DFT results

monoclinic KO3Cl in P21/m / DFT (PBEsol) / conventional cell volume 172.5 Å³ / number of atoms in the cell 10 / volume per atom 17.25 Å³
CaV2As2 in I4/mmm / DFT (r2SCAN) / conventional cell volume 184.3 Å³ / number of formula units Z 2
MnPt2 in C2/m / DFT (PBEsol) / conventional cell volume (12 atoms) 171.9 Å³ / volume per atom 14.33 Å³
HfNb2Mo3N6 in P3m1 / DFT (PBEsol) / conventional cell volume (12 atoms) 124.1 Å³
NpFeSi2 in Cmcm / DFT (r2SCAN) / conventional cell volume (16 atoms) 269.9 Å³
CuNi2In in I-4m2 / DFT (r2SCAN) / conventional cell volume (8 atoms) 103.9 Å³
RbHgAs in P63/mmc / r²SCAN+rVV10 / conventional cell volume (Z = 2) 188.3 Å³
Na4I3Br in Cmcm / DFT (PBE) / conventional cell volume 1105 Å³ / number of atoms in the cell 32 / volume per atom 34.53 Å³
chalcopyrite BeSiAs2 in I-42d / hybrid DFT (HSE06) / conventional cell volume 301.8 Å³ / number of formula units Z 4
InGa2N3 in P63mc / DFT (r2SCAN) / conventional cell volume (Z = 2) 152.8 Å³ / volume per atom 12.73 Å³
half-Heusler LiMgP in F-43m / rSCAN / conventional cell volume (12 atoms) 214.8 Å³
RbBaP in P63/mmc / GAM / conventional cell volume 207.1 Å³ / number of formula units Z 2
Ta2V2Fe3 in P6/mmm / DFT (r2SCAN) / conventional cell volume (7 atoms) 94.50 Å³
CrNb5O6 in P4/mmm / DFT (r2SCAN) / conventional cell volume 145.7 Å³ / number of formula units Z 1 / volume per atom 12.14 Å³
SnGe in P63mc / DFT-LDA / conventional cell volume 111.0 Å³ / number of formula units Z 2 / volume per atom 27.75 Å³
Hf2N2O in I4/mmm / DFT (r2SCAN) / conventional cell volume 171.5 Å³ / number of atoms in the cell 10